Task: estimate the PBEsol result for MgSr₂BaTe₄ (Cmmm) (P2/m order with 62% unlike pairs).
Answer: volume 34.8 Å3/atom